Compound  Space group  Functional  Lowest zone-center optical phonon frequency (negative if imaginary) [cm^-1]  Orientation-averaged linear thermal expansion coefficient αL(300 K) [ppm/°C]  Average Grüneisen parameter at 300 K  CP(T = 300 K) [J/(mol K)]  Entropy S at T = 298.15 K [J/(mol K)]
MoMn2Si  Fm-3m  PET-OMAD-S (machine-learned potential)  190.2  7.771  1.982  89.20  93.08
Nb2TaTi  Fm-3m, cubic  PET-OMAD-S (machine-learned potential)  120.8  8.921  1.610  97.44  154.84
TaPtGa  F-43m  PET-OMAD-S (machine-learned potential)  175.4  6.886  1.728  71.94  103.71
ScB3N4  P-43m  PET-OMAD-S (machine-learned potential)  379.9  5.155  1.422  108.88  68.864